First-principles data

Nb₁₂Sn₃Bi in Pmmm, No. 47; r²SCAN; interband ε2 (3 eV): 21; interband ε2 (5 eV): 8.9
Y₂MgCu₂ in C2/c, No. 15; r²SCAN; interband ε2 (0.5 eV): 95; interband ε2 (0.75 eV): 56; interband ε2 (1 eV): 40; interband ε2 (1.25 eV): 31; interband ε2 (1.5 eV): 23; interband ε2 (2 eV): 11
Mg₃RhAu₂Ga₃ in P-62m, No. 189; r²SCAN; interband ε2 (0.5 eV): 97; interband ε2 (0.75 eV): 43; interband ε2 (1 eV): 44; interband ε2 (1.25 eV): 34; interband ε2 (1.5 eV): 28; interband ε2 (2 eV): 17
CsCl-type GdAl in Pm-3m; r²SCAN; interband ε2 (0.5 eV): 24; interband ε2 (0.75 eV): 15; interband ε2 (1 eV): 18; interband ε2 (1.25 eV): 35; interband ε2 (1.5 eV): 33; interband ε2 (2 eV): 30
CaCu₄In in F-43m, No. 216; r²SCAN; interband ε2 (3 eV): 9.4; interband ε2 (5 eV): 4.3
LaMg₂AgAu₄ in R-3m, No. 166; r²SCAN; interband ε2 (0.5 eV): 53; interband ε2 (0.75 eV): 45; interband ε2 (1 eV): 40; interband ε2 (1.25 eV): 34; interband ε2 (1.5 eV): 26; interband ε2 (2 eV): 22
Pt₂CuAg in R3m, No. 160; r²SCAN; interband ε2 (0.5 eV): 40; interband ε2 (0.75 eV): 41; interband ε2 (1 eV): 33; interband ε2 (1.25 eV): 25; interband ε2 (1.5 eV): 20; interband ε2 (2 eV): 16
TiNi15Sn4 in P4/mmm; r²SCAN; interband ε2 (0.5 eV): 49; interband ε2 (0.75 eV): 69; interband ε2 (1 eV): 74; interband ε2 (1.25 eV): 68; interband ε2 (1.5 eV): 44; interband ε2 (2 eV): 22
LaNiRhGaSb in P4/nmm, No. 129; r²SCAN; interband ε2 (3 eV): 8.7; interband ε2 (5 eV): 7.4
Y₂NiPt in Amm2, No. 38; r²SCAN; interband ε2 (3 eV): 9.9; interband ε2 (5 eV): 6.7
Sr₂PdAu₃Sb₄ in P-4m2, No. 115; r2SCAN+rVV10; interband ε2 (0.5 eV): 55; interband ε2 (0.75 eV): 46; interband ε2 (1 eV): 24; interband ε2 (1.25 eV): 15; interband ε2 (1.5 eV): 9.8; interband ε2 (2 eV): 13
YPt₂GaAl in I-4m2, No. 119; r²SCAN; interband ε2 (0.5 eV): 63; interband ε2 (0.75 eV): 52; interband ε2 (1 eV): 28; interband ε2 (1.25 eV): 27; interband ε2 (1.5 eV): 18; interband ε2 (2 eV): 8.9